When KVP2O7 (space group P21/c) is calculated with r2SCAN+U, the per-atom electron population of the occupied K(3p) states is 6.0, the occupied K 3p band centre relative to the VBM is -12.71 eV, the per-atom electron population of the occupied V(3d) states is 3.0, the occupied V 3d band centre relative to the VBM is -2.25 eV, the per-atom electron population of the occupied P(3p) states is 1.1 and the occupied P 3p band centre relative to the VBM is -6.85 eV.